Calculated properties

According to modified Tersoff (force field), hexagonal diamond Si (P63/mmc) has a unit-cell volume (4 atoms) of 80.01 Å³.
According to GGA-PBEsol, MgZnSi2O6 (R3, No. 146) has a unit-cell volume (hexagonal axes) of 267.7 Å³ and a number of formula units Z of 3.
At the vdW-DF3-opt1 level, HfIr (P4/mmm, No. 123) shows a unit-cell volume of 34.01 Å³, a number of atoms in the cell of 2 and a volume per atom of 17.00 Å³.
According to PBE+D3(BJ), InGaPAs (R3m, No. 160) has a unit-cell volume (hexagonal axes) of 293.5 Å³ and a number of atoms in the cell of 12.
According to MACE-MPA-0 (machine-learned potential), BaCu2HfSe4 (I222, No. 23) has a unit-cell volume of 445.5 Å³ and a number of atoms in the cell of 16.
At the GGA-PBEsol level, Ba2CdCu (R3m, No. 160) shows a unit-cell volume (hexagonal axes, Z = 3) of 462.7 Å³.
According to PBE+U, FeI3O9 (P63, No. 173) has a unit-cell volume (Z = 2) of 410.0 Å³ and a volume per atom of 15.77 Å³.
According to MACE-MPA-0 (machine-learned potential), URu2Si2 (I4/mmm, No. 139) (remark: not the ground state) has a unit-cell volume (10 atoms) of 165.7 Å³ and a volume per atom of 16.57 Å³.